Simulation summary

| Compound | Space group | Case | Functional | Remark | Result |
|---|---|---|---|---|---|
| InScCl$_4$Br$_2$ | C2 | - | HSE06+D3 | - | ρ 3.300 g/cm³; mean NN distance 2.537 Å; lattice parameter a 6.457 Å; cell parameter along the b axis 11.54 Å; c-axis lattice parameter 6.536 Å; β (conventional cell) 107.6 degrees |
| Cr(110)–C-terminated Ti$_3$AlC(001) interface | - | - | r²SCAN+rVV10 | - | separation work 3.70 J m-2; work of adhesion (limited to the metal's work of cohesion) 3.70 J m-2; vertical distance across the interface 1.68 Å |
| Mo$_2$Mg$_3$H$_{18}$ | P$\bar{3}$ | - | r²SCANh | - | magnetic moment per atom 0.00 μB/atom |
| LaO(NO3) | Pcca | electrons | r²SCAN + spin-orbit coupling | The electrons are so heavy that they may hop rather than move in bands, which the calculation assumes | thermoelectric power at 900 K and a carrier density of 1e+18 cm⁻³ -848 uV/K; thermoelectric power at 900 K and a carrier density of 1e+19 cm⁻³ -649 uV/K; thermoelectric power at 900 K and a carrier density of 1e+20 cm⁻³ -451 uV/K; thermoelectric power at 900 K and a carrier density of 1e+21 cm⁻³ -251 uV/K |